DFT results

Compound	Symmetry	System	Method	Enthalpy of dissolution per Cu atom [eV]	Solution energy of Cu referenced to its chemical potential at saturation [eV]	Volume change per Cu solute atom [Å3]	Heat of solution at saturation minus that from the element [eV]
SrZr2CN2	P-3m1	dilute Cu solute	DFT (r2SCAN)	2.05	2.20	11.6	0.15